Calculated properties

* YGa in Cmcm: r2SCAN meta-GGA (remark: metallic, and in good metals electrons carry most of the heat) electronic thermal conductivity at 300 K from the Wiedemann–Franz law (PBEsol) 15 W m-1 K-1, Pugh's ratio B/G 1.46, longitudinal sound velocity v_L 5.00 km/s, speed of sound (transverse waves) 2.99 km/s, average sound velocity 3.31 km/s, Θ_D 342 K, minimal lattice thermal conductivity (k_min) 0.74 W m-1 K-1